We ran an estimate of Ce³⁺'s light (r2SCAN+U ΔSCF and a learned potential's force constants, scaled to measurement) on BaInI3 in Pnma and found that its estimated Ce³⁺ 5d→4f emission energy is 3.00 eV.